First-principles data

Formula & Space group & Theory & Result \\
\hline
tetragonal Mg$_{14}$MnFeO$_{16}$ (magnesium manganese iron oxide) & P4/mmm, No. 123 & r²SCAN+U & electron mass (along c) 29 m_e \\
CsMgPdF6 & Imma & r²SCAN & electron mass (along c) 3.1 m_e; electron mass (along a) 7.8 m_e \\
CsCuH2F8 & C2/m & r²SCAN & electron mass (along b) 6.7 m_e; electron mass (along a) 9.0 m_e \\
orthorhombic Sr$_4$N$_2$Te & Cmcm, No. 63 & r²SCAN+rVV10 & electron mass (along b) 0.38 m_e; electron mass (along a) 0.40 m_e; electron mass (along c) 0.43 m_e \\
CsSrNbO4 & P21/m & r²SCAN & electron mass (along b) 0.53 m_e; electron mass (at 8° from the normal to the bc plane) 0.54 m_e; electron mass (at 8° from c) 0.77 m_e \\
Cs2Ca2NpO6 & C2/m & r²SCAN & electron mass (at 7° from a) 12 m_e; electron mass (along b) 15 m_e; electron mass (at 7° from the normal to the ab plane) 26 m_e \\
hexagonal GeS & P6$_3$mc, No. 186 & r²SCAN+rVV10 & electron mass (in the ab plane) 0.37 m_e; electron mass (along c) 0.43 m_e \\
orthorhombic Ba$_3$CaTe$_4$ (barium calcium telluride) & Cmmm, No. 65 & r²SCAN+rVV10 & electron mass (along b) 0.37 m_e; electron mass (along a) 0.44 m_e; electron mass (along c) 0.44 m_e \\
LiAg2MnCl6 & P1 & r²SCAN+U & electron mass (at 4° from [101]) 1.9 m_e; electron mass (at 18° from [1−1−1]) 5.8 m_e; electron mass (at 18° from [11−1]) 18 m_e \\
monoclinic CsRbAgAs (cesium rubidium silver arsenide) & P2$_1$/m, No. 11 & r²SCAN+rVV10 & electron mass (along b) 0.25 m_e; electron mass (along a) 0.48 m_e; electron mass (normal to the ab plane) 0.68 m_e \\
monoclinic CaMg$_2$F$_6$ (calcium magnesium fluoride) & C2/m, No. 12 & r²SCAN & electron mass (at 12° from the normal to the bc plane) 0.58 m_e; electron mass (across that direction) 0.61 m_e \\
tetragonal Li$_2$HgSiO$_4$ & I$\bar{4}$2m, No. 121 & r²SCAN & electron mass (in the ab plane) 0.34 m_e; electron mass (along c) 0.47 m_e \\